DFT results

| compound | symmetry | system | functional | remark | median mean free path (MFP) of heat-conducting phonons [nm] | median phonon group velocity (heat-carrying modes) [km/s] | median relaxation time of heat-carrying phonons [ps] |
|---|---|---|---|---|---|---|---|
| Cs2LiAl3F12 | R-3m | at 300 K | r2SCAN | - | 2.6 | 2.4 | 1.1 |
| tetragonal Hf3ZrO8 | I-42m | at 300 K | r2SCAN | - | 1.3 | 3.5 | 0.31 |
| ζ-dimanganese nitride | - | at 300 K | r2SCAN | These force constants put the top of the spectrum at 523 cm⁻¹, where frozen waves give 577, so the fit is doubtful | 30 | 2.9 | 12 |
| post-perovskite calcium tin oxide | - | at 300 K | r2SCAN | - | 25 | 3.5 | 6.1 |
| hexagonal Nd3NiAlS7 | P6_3 | at 300 K | r2SCAN | - | 37 | 2.3 | 14 |
| monoclinic Ca2HfSnN4 | P2/m | at 600 K | r2SCAN | - | 7.3 | 3.4 | 2.4 |
| tetragonal cesium tetrachloropalladate(II) | P4/mmm | at 300 K | r²SCAN+rVV10 | - | 13 | 1.4 | 8.2 |
| orthorhombic ZnPdPt2O6 | Cmmm | at 600 K | r2SCAN | - | 34 | 3.0 | 8.8 |
| rhombohedral CdZnTe2 | R3m | at 300 K | r²SCAN+rVV10 | - | 71 | 1.7 | 46 |
| orthorhombic zirconium nitride bromide | Pmmn | at 300 K | r²SCAN+rVV10 | - | 16 | 3.0 | 6.1 |
| orthorhombic Sr2GaSbSe5 | Cmc2_1 | at 300 K | r²SCAN+rVV10 | - | 12 | 1.7 | 6.2 |
| monoclinic magnesium hydrogen selenite | P2_1/c | at 300 K | r2SCAN | - | 21 | 2.5 | 7.6 |
| Ba2MgP2 | Cmc21 | at 300 K | r²SCAN+rVV10 | - | 37 | 2.0 | 18 |
| perovskite SmTiO3 | - | at 600 K | r²SCAN+U | - | 20 | 2.8 | 6.1 |
| orthorhombic gold(I) fluoride | Pnma | at 300 K | r²SCAN+rVV10 | - | 26 | 1.8 | 12 |
| tetragonal Nb3Si | I-4 | at 600 K | r2SCAN | - | 29 | 3.0 | 9.4 |
| trigonal BaPdMoO6 | P312 | at 300 K | r2SCAN | - | 11 | 2.5 | 4.5 |
| rhombohedral Ca3Al2(SeO3)6 | R-3c | at 600 K | r2SCAN | - | 19 | 2.9 | 5.6 |
| cubic TaMnIrAl | F-43m | at 300 K | r2SCAN | - | 110 | 2.9 | 36 |
| monoclinic K2SrCeSe4 | P2/m | at 300 K | r²SCAN+rVV10 | - | 20 | 1.7 | 11 |
| trigonal Zn3MnS4 | P3m1 | at 300 K | r2SCAN | - | 250 | 2.5 | 94 |
| tetragonal manganese gallate | I-4 | at 300 K | r²SCAN+U | - | 75 | 2.9 | 22 |
| tetragonal yttrium oxytungstate | P4_2/mnm | at 300 K | r2SCAN | - | 22 | 3.0 | 5.4 |
| orthorhombic AlCrS3 | Pnma | at 300 K | r2SCAN | - | 100 | 2.9 | 34 |